Simulation summary

compound	symmetry	functional	result
monoclinic Hf2 Si4 Ta3	#14	DFT-r2SCAN	DOS(EF) (with SOC) 0.31 per eV per atom; atomisation energy per atom including spin-orbit effects 6.72 eV atom⁻¹
orthorhombic La2 Pd5 Sb3	#36	DFT-r2SCAN	DOS(EF) (with SOC) 0.40 per eV per atom
monoclinic Ga3 Ir1 Y1	#11	DFT-r2SCAN	DOS(EF) (with SOC) 0.37 per eV per atom
Mg2Ag6Sn	C2/m	DFT-r2SCAN	DOS(EF) (with SOC) 0.25 per eV per atom